First-principles data

Calculations on GaAl2As3 (Imm2) with PBEsol yield a lattice constant a of 4.016 Å, a lattice constant b of 12.04 Å, a lattice constant c of 5.673 Å, a density of 4.218 g/cm³ and a mean distance to the nearest neighbour of 2.456 Å. Calculations on rhombohedral CsPbF$_3$ with r2SCAN, with polar phonons by Feynman's polaron yield a mass of the holes' large polaron of 2.111 mₑ. Calculations on Al$_3$P$_2$As (P3m1) with PBE yield a volume of 21.9 Å³/atom. Calculations on Nb$_2$Te$_2$I$_3$Cl$_3$ (P$\bar{1}$) with r2SCAN+D4 yield a formation energy of -0.91 eV/atom.